formula & space group & theory & remark & E$_{TS}$(N$_{2}$ dissociation, r²SCAN) [eV] \\
\hline
WTaB$_{2}$(21$\bar{1}$) slab & C2/m & r²SCAN & on (21−1), next to Ta, at a higher saddle than the lowest, with the bond at 1.23 Å & 0.49 \\